Q: What does DFT-r2SCAN give for Ti2FeNi (space group P4/mmm)?
A: The volume of the conventional unit cell (4 atoms) is 53.32 Å³ and the volume per atom is 13.33 Å³.

Task: estimate the DFT-r2SCAN result for Zr2MoIr (space group P4/mmm).
Answer: unit cell volume (4 atoms) 71.92 Å³

Q: What does MACE-MPA-0 (machine-learned potential) give for HfZrCN (space group Pmn21)?
A: The unit cell volume is 98.70 Å³ and the number of atoms in the cell is 8.

Task: estimate the PET-MAD-S 1.6 (machine-learned potential) result for ScZr2Au3Al3 (space group Amm2).
Answer: unit cell volume (18 atoms) 331.9 Å³ and volume per atom 18.44 Å³